Calculated properties

We ran PET-MAD-S 1.6 (machine-learned potential) on KTaAs2 (I-42d) and found that its volume of the conventional unit cell is 542.9 Å³ and its number of formula units Z is 4.
We ran r²SCAN on orthorhombic LaLuS3 (Cmcm) and found that its volume of the conventional unit cell is 472.8 Å³ and its number of formula units Z is 4.